With r²SCAN, we obtain for AlNi6La2 in #164 a Drude plasma energy ħΩ_p of 3.38 eV, a vF,rms of 4.65 ×10⁵ m/s, a ρλ of 20.7 ×10⁻¹⁶ Ω m², a minimum unscreened plasma frequency of 3.20 eV, a maximum Drude plasma frequency of 3.73 eV and a product of bulk resistivity and mean free path (ρ0λ) along the optimal axis of 16.3 ×10⁻¹⁶ Ω m². Calculations on GaY2CaO in #123 with r²SCAN yield a Drude plasma energy ħΩ_p of 3.10 eV, a vF,rms of 4.53 ×10⁵ m/s, a ρλ of 23.4 ×10⁻¹⁶ Ω m², a minimum unscreened plasma frequency of 2.50 eV, a maximum Drude plasma frequency of 3.37 eV and a product of bulk resistivity and mean free path (ρ0λ) along the optimal axis of 19.8 ×10⁻¹⁶ Ω m². Calculations on Rh6Ga2B in Fm-3m with r²SCAN yield a Drude plasma energy ħΩ_p of 4.82 eV, a vF,rms of 4.36 ×10⁵ m/s and a ρλ of 9.64 ×10⁻¹⁶ Ω m². With r²SCAN, we obtain for TaNbPt2 in Cmmm a Drude plasma energy ħΩ_p of 6.33 eV, a vF,rms of 6.85 ×10⁵ m/s, a ρλ of 9.00 ×10⁻¹⁶ Ω m², a minimum unscreened plasma frequency of 6.18 eV, a maximum Drude plasma frequency of 6.57 eV and a product of bulk resistivity and mean free path (ρ0λ) along the optimal axis of 8.36 ×10⁻¹⁶ Ω m². Calculations on La6P2TeS3 in #12 with r2SCAN+rVV10 yield a Drude plasma energy ħΩ_p of 3.41 eV, a vF,rms of 5.40 ×10⁵ m/s, a ρλ of 23.9 ×10⁻¹⁶ Ω m², a minimum unscreened plasma frequency of 2.94 eV, a maximum Drude plasma frequency of 3.67 eV and a product of bulk resistivity and mean free path (ρ0λ) along the optimal axis of 21.1 ×10⁻¹⁶ Ω m². Calculations on HfMg2 in #139 with r²SCAN yield a Drude plasma energy ħΩ_p of 3.95 eV, a vF,rms of 5.49 ×10⁵ m/s, a ρλ of 18.8 ×10⁻¹⁶ Ω m², a minimum unscreened plasma frequency of 2.10 eV, a maximum Drude plasma frequency of 4.60 eV and a product of bulk resistivity and mean free path (ρ0λ) along the optimal axis of 14.2 ×10⁻¹⁶ Ω m². With r²SCAN, we obtain for ZnAgSrBa in #216 a Drude plasma energy ħΩ_p of 4.20 eV, a vF,rms of 4.82 ×10⁵ m/s and a ρλ of 14.4 ×10⁻¹⁶ Ω m². Calculations on Pd4Ti3As4 in #6 with r²SCAN yield a Drude plasma energy ħΩ_p of 0.93 eV, a vF,rms of 1.71 ×10⁵ m/s, a ρλ of 108 ×10⁻¹⁶ Ω m², a minimum unscreened plasma frequency of 0.72 eV, a maximum Drude plasma frequency of 1.08 eV and a product of bulk resistivity and mean free path (ρ0λ) along the optimal axis of 88.7 ×10⁻¹⁶ Ω m². Calculations on InPt2Mg in #123 with r²SCAN yield a Drude plasma energy ħΩ_p of 7.24 eV, a vF,rms of 12.2 ×10⁵ m/s, a ρλ of 12.1 ×10⁻¹⁶ Ω m², a minimum unscreened plasma frequency of 6.11 eV, a maximum Drude plasma frequency of 9.09 eV and a product of bulk resistivity and mean free path (ρ0λ) along the optimal axis of 7.60 ×10⁻¹⁶ Ω m². With r²SCAN, we obtain for Cu2YLaGe2 in #164 a Drude plasma energy ħΩ_p of 2.34 eV, a vF,rms of 3.99 ×10⁵ m/s, a ρλ of 41.2 ×10⁻¹⁶ Ω m², a minimum unscreened plasma frequency of 1.59 eV, a maximum Drude plasma frequency of 2.63 eV and a product of bulk resistivity and mean free path (ρ0λ) along the optimal axis of 34.8 ×10⁻¹⁶ Ω m². Calculations on Fe17Nd2N3 in #166 with r²SCAN yield a Drude plasma energy ħΩ_p of 1.90 eV, a vF,rms of 2.20 ×10⁵ m/s, a ρλ of 33.8 ×10⁻¹⁶ Ω m², a minimum unscreened plasma frequency of 1.75 eV, a maximum Drude plasma frequency of 2.16 eV and a product of bulk resistivity and mean free path (ρ0λ) along the optimal axis of 27.9 ×10⁻¹⁶ Ω m². With r²SCAN, we obtain for NbPd4Cu in C2/m a Drude plasma energy ħΩ_p of 3.75 eV, a vF,rms of 4.08 ×10⁵ m/s, a ρλ of 15.1 ×10⁻¹⁶ Ω m², a minimum unscreened plasma frequency of 3.39 eV, a maximum Drude plasma frequency of 3.96 eV and a product of bulk resistivity and mean free path (ρ0λ) along the optimal axis of 13.0 ×10⁻¹⁶ Ω m². Calculations on La2RhIr4B4 in Fmmm with r²SCAN yield a Drude plasma energy ħΩ_p of 2.75 eV, a vF,rms of 3.83 ×10⁵ m/s, a ρλ of 27.1 ×10⁻¹⁶ Ω m², a minimum unscreened plasma frequency of 1.94 eV, a maximum Drude plasma frequency of 3.86 eV and a product of bulk resistivity and mean free path (ρ0λ) along the optimal axis of 15.3 ×10⁻¹⁶ Ω m². With r²SCAN, we obtain for CoZr2Hf in #63 a Drude plasma energy ħΩ_p of 1.87 eV, a vF,rms of 1.86 ×10⁵ m/s, a ρλ of 28.7 ×10⁻¹⁶ Ω m², a minimum unscreened plasma frequency of 1.39 eV, a maximum Drude plasma frequency of 2.17 eV and a product of bulk resistivity and mean free path (ρ0λ) along the optimal axis of 21.8 ×10⁻¹⁶ Ω m². Calculations on V2CoRh3 in Cmmm with r²SCAN yield a Drude plasma energy ħΩ_p of 4.42 eV, a vF,rms of 3.84 ×10⁵ m/s, a ρλ of 10.7 ×10⁻¹⁶ Ω m², a minimum unscreened plasma frequency of 3.94 eV, a maximum Drude plasma frequency of 4.74 eV and a product of bulk resistivity and mean free path (ρ0λ) along the optimal axis of 9.36 ×10⁻¹⁶ Ω m². With r²SCAN, we obtain for Al3Co4Ge in #47 a Drude plasma energy ħΩ_p of 4.24 eV, a vF,rms of 5.79 ×10⁵ m/s, a ρλ of 16.7 ×10⁻¹⁶ Ω m², a minimum unscreened plasma frequency of 3.82 eV, a maximum Drude plasma frequency of 4.85 eV and a product of bulk resistivity and mean free path (ρ0λ) along the optimal axis of 12.5 ×10⁻¹⁶ Ω m². Calculations on PtPd6Ti2 in #12 with r²SCAN yield a Drude plasma energy ħΩ_p of 3.02 eV, a vF,rms of 2.67 ×10⁵ m/s, a ρλ of 16.5 ×10⁻¹⁶ Ω m², a minimum unscreened plasma frequency of 2.64 eV, a maximum Drude plasma frequency of 3.34 eV and a product of bulk resistivity and mean free path (ρ0λ) along the optimal axis of 13.7 ×10⁻¹⁶ Ω m². Calculations on Y4Mg3Zn in P4/mmm with r²SCAN yield a Drude plasma energy ħΩ_p of 3.04 eV, a vF,rms of 3.40 ×10⁵ m/s, a ρλ of 20.3 ×10⁻¹⁶ Ω m², a minimum unscreened plasma frequency of 3.02 eV, a maximum Drude plasma frequency of 3.08 eV and a product of bulk resistivity and mean free path (ρ0λ) along the optimal axis of 19.8 ×10⁻¹⁶ Ω m². With r²SCAN, we obtain for Cr3PdS6 in #148 a Drude plasma energy ħΩ_p of 1.43 eV, a vF,rms of 1.95 ×10⁵ m/s, a ρλ of 54.2 ×10⁻¹⁶ Ω m², a minimum unscreened plasma frequency of 1.38 eV, a maximum Drude plasma frequency of 1.54 eV and a product of bulk resistivity and mean free path (ρ0λ) along the optimal axis of 50.0 ×10⁻¹⁶ Ω m². With r²SCAN, we obtain for RhMn5 in #65 a Drude plasma energy ħΩ_p of 3.45 eV, a vF,rms of 3.41 ×10⁵ m/s, a ρλ of 16.4 ×10⁻¹⁶ Ω m², a minimum unscreened plasma frequency of 2.39 eV, a maximum Drude plasma frequency of 4.03 eV and a product of bulk resistivity and mean free path (ρ0λ) along the optimal axis of 12.6 ×10⁻¹⁶ Ω m². Calculations on Co12Hf2Si7 in #174 with r²SCAN yield a Drude plasma energy ħΩ_p of 1.80 eV, a vF,rms of 1.63 ×10⁵ m/s, a ρλ of 26.8 ×10⁻¹⁶ Ω m², a minimum unscreened plasma frequency of 1.30 eV, a maximum Drude plasma frequency of 2.51 eV and a product of bulk resistivity and mean free path (ρ0λ) along the optimal axis of 14.4 ×10⁻¹⁶ Ω m². With r²SCAN, we obtain for Au2PdMn in #123 a Drude plasma energy ħΩ_p of 5.98 eV, a vF,rms of 8.82 ×10⁵ m/s, a ρλ of 13.0 ×10⁻¹⁶ Ω m², a minimum unscreened plasma frequency of 5.83 eV, a maximum Drude plasma frequency of 6.27 eV and a product of bulk resistivity and mean free path (ρ0λ) along the optimal axis of 12.7 ×10⁻¹⁶ Ω m². Calculations on IrNdGe in #62 with r²SCAN yield a Drude plasma energy ħΩ_p of 3.64 eV, a vF,rms of 4.28 ×10⁵ m/s, a ρλ of 17.0 ×10⁻¹⁶ Ω m², a minimum unscreened plasma frequency of 3.13 eV, a maximum Drude plasma frequency of 4.10 eV and a product of bulk resistivity and mean free path (ρ0λ) along the optimal axis of 14.0 ×10⁻¹⁶ Ω m². Calculations on Al2EuGe2 in #164 with r²SCAN yield a Drude plasma energy ħΩ_p of 2.17 eV, a vF,rms of 3.99 ×10⁵ m/s, a ρλ of 47.8 ×10⁻¹⁶ Ω m², a minimum unscreened plasma frequency of 1.34 eV, a maximum Drude plasma frequency of 2.48 eV and a product of bulk resistivity and mean free path (ρ0λ) along the optimal axis of 39.0 ×10⁻¹⁶ Ω m².